DFT results

crystal & space group & theory & result \\
\hline
Ta3NbSi2 & Fmm2 & r²SCAN & volume of the unit cell 385.9 Å³; number of formula units Z 4; volume per atom 16.08 Å³ \\
MoOS & P4/nmm & optB88-vdW & volume of the unit cell (Z = 2) 84.75 Å³ \\
Y$_{5}$Nb$_{2}$O$_{12}$ (yttrium niobium oxide) & C2/m & r²SCAN & volume of the unit cell 510.3 Å³; number of atoms in the cell 38; volume per atom 13.43 Å³ \\
chalcopyrite CuInS2 & I-42d & N12-SX & volume of the unit cell 341.1 Å³; number of atoms in the cell 16 \\